Computed values

[r2SCAN] Hf8Co2Pt [C2/m]: bare plasma frequency ωpl = 1.86 eV, √⟨v_F²⟩ = 2.18 ×10⁵ m/s, ρ0λ product = 37.5 ×10⁻¹⁶ Ω m², ωp,min = 1.74 eV, maximum Drude plasma frequency = 2.06 eV, resistivity × MFP along the best axis = 32.4 ×10⁻¹⁶ Ω m²
[r2SCAN] Ce2AgO2S2 [P-3m1]: bare plasma frequency ωpl = 0.34 eV, √⟨v_F²⟩ = 0.38 ×10⁵ m/s, ρ0λ product = 174 ×10⁻¹⁶ Ω m², ωp,min = 0.06 eV, maximum Drude plasma frequency = 0.41 eV, resistivity × MFP along the best axis = 118 ×10⁻¹⁶ Ω m²
[r2SCAN] Ni2AuZn8 [C2/m]: bare plasma frequency ωpl = 6.53 eV, √⟨v_F²⟩ = 8.62 ×10⁵ m/s, ρ0λ product = 10.9 ×10⁻¹⁶ Ω m², ωp,min = 5.43 eV, maximum Drude plasma frequency = 7.63 eV, resistivity × MFP along the best axis = 8.63 ×10⁻¹⁶ Ω m²
[r2SCAN] Sc5Ni2Sb [I4/mcm]: bare plasma frequency ωpl = 1.81 eV, √⟨v_F²⟩ = 1.85 ×10⁵ m/s, ρ0λ product = 30.1 ×10⁻¹⁶ Ω m², ωp,min = 1.63 eV, maximum Drude plasma frequency = 2.13 eV, resistivity × MFP along the best axis = 23.9 ×10⁻¹⁶ Ω m²
[r2SCAN] Y3ZnGa2 [P-3m1]: bare plasma frequency ωpl = 3.09 eV, √⟨v_F²⟩ = 4.00 ×10⁵ m/s, ρ0λ product = 23.4 ×10⁻¹⁶ Ω m², ωp,min = 3.01 eV, maximum Drude plasma frequency = 3.24 eV, resistivity × MFP along the best axis = 21.5 ×10⁻¹⁶ Ω m²
[r2SCAN] LaMg5Ni [Cmcm]: bare plasma frequency ωpl = 2.89 eV, √⟨v_F²⟩ = 4.66 ×10⁵ m/s, ρ0λ product = 29.4 ×10⁻¹⁶ Ω m², ωp,min = 1.86 eV, maximum Drude plasma frequency = 3.96 eV, resistivity × MFP along the best axis = 16.4 ×10⁻¹⁶ Ω m²
[r2SCAN] Zr5W [Cm]: bare plasma frequency ωpl = 3.67 eV, √⟨v_F²⟩ = 3.10 ×10⁵ m/s, ρ0λ product = 12.0 ×10⁻¹⁶ Ω m², ωp,min = 3.09 eV, maximum Drude plasma frequency = 4.39 eV, resistivity × MFP along the best axis = 8.58 ×10⁻¹⁶ Ω m²
[r²SCAN+rVV10] ordered TiSe0.5S1.5 [R-3m]: bare plasma frequency ωpl = 0.70 eV, √⟨v_F²⟩ = 2.47 ×10⁵ m/s, ρ0λ product = 270 ×10⁻¹⁶ Ω m², ωp,min = 0.27 eV, maximum Drude plasma frequency = 0.84 eV, resistivity × MFP along the best axis = 197 ×10⁻¹⁶ Ω m²
[r2SCAN] Rb2KCdF6 [P21/c]: bare plasma frequency ωpl = 0.80 eV, √⟨v_F²⟩ = 0.68 ×10⁵ m/s, ρ0λ product = 54.4 ×10⁻¹⁶ Ω m², ωp,min = 0.78 eV, maximum Drude plasma frequency = 0.83 eV, resistivity × MFP along the best axis = 52.1 ×10⁻¹⁶ Ω m²
[r²SCAN+rVV10] VTeS [C2/m]: bare plasma frequency ωpl = 2.35 eV, √⟨v_F²⟩ = 3.52 ×10⁵ m/s, ρ0λ product = 40.4 ×10⁻¹⁶ Ω m², ωp,min = 0.74 eV, maximum Drude plasma frequency = 3.65 eV, resistivity × MFP along the best axis = 20.7 ×10⁻¹⁶ Ω m²
[r2SCAN] Sc2SbSe [Pmmn]: bare plasma frequency ωpl = 3.30 eV, √⟨v_F²⟩ = 4.76 ×10⁵ m/s, ρ0λ product = 21.8 ×10⁻¹⁶ Ω m², ωp,min = 2.79 eV, maximum Drude plasma frequency = 3.97 eV, resistivity × MFP along the best axis = 14.7 ×10⁻¹⁶ Ω m²
[r2SCAN] La2ScAg3Sn4 [P-4m2]: bare plasma frequency ωpl = 2.30 eV, √⟨v_F²⟩ = 4.79 ×10⁵ m/s, ρ0λ product = 54.5 ×10⁻¹⁶ Ω m², ωp,min = 0.94 eV, maximum Drude plasma frequency = 2.73 eV, resistivity × MFP along the best axis = 41.4 ×10⁻¹⁶ Ω m²
[r2SCAN] ordered LaIr2Ga1.5Al0.5 [P-4m2]: bare plasma frequency ωpl = 3.78 eV, √⟨v_F²⟩ = 5.14 ×10⁵ m/s, ρ0λ product = 18.3 ×10⁻¹⁶ Ω m², ωp,min = 3.25 eV, maximum Drude plasma frequency = 4.02 eV, resistivity × MFP along the best axis = 16.2 ×10⁻¹⁶ Ω m²
[r2SCAN] Ce2WMoN6 [P21/c]: bare plasma frequency ωpl = 2.80 eV, √⟨v_F²⟩ = 2.60 ×10⁵ m/s, ρ0λ product = 18.0 ×10⁻¹⁶ Ω m², ωp,min = 2.61 eV, maximum Drude plasma frequency = 2.92 eV, resistivity × MFP along the best axis = 17.0 ×10⁻¹⁶ Ω m²
[r2SCAN] TiCrRhGa [F-43m]: bare plasma frequency ωpl = 2.86 eV, √⟨v_F²⟩ = 2.43 ×10⁵ m/s, ρ0λ product = 15.6 ×10⁻¹⁶ Ω m², spin polarisation of the current = 63 %
[r2SCAN] MgAg4Al [Amm2]: bare plasma frequency ωpl = 7.77 eV, √⟨v_F²⟩ = 11.9 ×10⁵ m/s, ρ0λ product = 10.1 ×10⁻¹⁶ Ω m², ωp,min = 7.42 eV, maximum Drude plasma frequency = 8.38 eV, resistivity × MFP along the best axis = 9.17 ×10⁻¹⁶ Ω m²